Calculated properties

DFT-r2SCAN predicts that rhombohedral SrMgZn₂ (space group R3m) (remark: doubtful) has an ωp ∥ c of 3.771 eV.
DFT-r2SCAN gives hexagonal Nb₂VCo₃ (space group P6₃/mmc) a magnitude of e²qQ/h at the V site of 3.22 MHz, a highest NQR transition frequency for V of 0.679 MHz, an electric field gradient Vzz at Co of 1.82 ×10²¹ V/m², a Co-site field-gradient asymmetry parameter of 0.54, a magnitude of e²qQ/h at the Co site of 18.5 MHz and a highest NQR transition frequency for Co of 3.83 MHz.
r2SCAN+rVV10 gives monoclinic LiNO₂·H₂O (space group P2₁/c) a dE_g/dP of 18.2 meV/GPa, a calculated hydrostatic deformation potential of the gap (dE_g/dlnV) of -0.37 eV, a calculated volume deformation potential of the minimum direct band gap of -0.80 eV and an incompressibility K of 20.1 GPa.
r2SCAN+U predicts that BaCoOsO6 (space group P312) has an electron effective mass m* of 5.00 m0.
DFT-HSE06 gives the monoclinic Ba₂Ag(PO₄)₂(201̄) surface (space group C2/m) (terminated by Ba over O, from the bulk band edges) a surface IP of 5.39 eV.
DFT-r2SCAN gives orthorhombic NaBaAlS₃ (space group Pnma) an energy above the convex hull of 0.0 meV atom⁻¹, a cohesive energy per atom of 4.39 eV per atom and a density ρ of 3.13 g/cm^3.
mTASK predicts that Au substituting for Mg in MgO (space group Fm-3m) (1 in 16) has a calculated maximum gap around the Fermi energy of 2.643 eV and a calculated energy of the lowest unoccupied state relative to the highest occupied state of 1.027 eV. In the lab, undoped MgO (rocksalt, Fm-3m) shows a band gap of 7.77 eV (300 K).
DFT-r2SCAN gives CaPt4P6 (space group C2/c) an electron effective mass mn* (density of states) of 0.62 m0, an electron effective density of states (Nc) at room temperature of 1.2e+19 cm⁻³, an energy separation between the two lowest conduction bands of 0.95 eV, a hole effective mass mh* of 0.42 m0, a mdh* of 1.2 m0 and an effective DOS Nv (T = 300 K) of 3.3e+19 cm⁻³.